## BaY2PtO5 [P4/mbm]
r2SCAN results
theoretical E_gap: 3.11 eV

## Na2BeI4 [Fd-3m]
r²SCAN+rVV10 results
formation energy from the elements: -1.06 eV atom⁻¹

## PdPbSb [F-43m]
r2SCAN results
energy relative to competing phases: 67 meV atom⁻¹

## LuCuS2 [R-3m]
r²SCAN with spin-orbit coupling results
energy gap from the r2SCAN meta-GGA with spin-orbit interaction: 1.46 eV

## HgF2 (mercury(II) fluoride) [Pmm2]
r2SCAN results
density ρ: 9.09 g/cc
energy relative to competing phases: 76 meV atom⁻¹
cohesive energy Ec: 2.28 eV atom⁻¹
experiment: HgF2 (Fm-3m): cohesive energy = 2.25 eV per atom (heats of formation)

## TaW3 [Pm-3m], lattice parameters set to TaCo3 values
PBEsol results
N(E) within ~0.2 eV of EF: 0.969 states/eV per atom
⟨vF⟩: 4.979 10⁵ m/s

## GaVCl3 [Cmcm]
r²SCAN+U+rVV10 results
theoretical smallest direct band-gap energy Eg,dir: 2.76 eV

## CdInAlTe4 [I-4]
HSE06 results
theoretical smallest direct band-gap energy Eg,dir: 1.97 eV
density ρ: 5.18 g/cc
energy relative to competing phases: 0 meV atom⁻¹

## Ba2La2Mn4O11 [Cmmm]
PBEsol+DMFT at 600 K results
proportion of states on the magnetic ions at the poorer edge of the DMFT band gap, defined as 0 if the gap is absent or set by a broad band: 67 %
mean long-time local moment on manganese in dynamical mean-field theory: 3.9 μB

## Tl2CuFeO5 [P-6m2]
r2SCAN results
density ρ: 8.22 g/cc
cohesive energy Ec: 3.95 eV atom⁻¹
total DOS at the Fermi energy: 0.07 per eV per atom

## Li6NiCo2O6F3 [P-1]
r²SCAN+U results
maximum on-site magnetic moment: 0.97 μB
net magnetization: 0.00 T
energetic preference for ferromagnetism over the lowest-lying alternative ordering: -5 meV per magnetic atom

## TiMo2(010) slab [P2_1/m], film thickness 4.4 Å
PBE results
N(E) within ~0.2 eV of EF: 1.423 states/eV per atom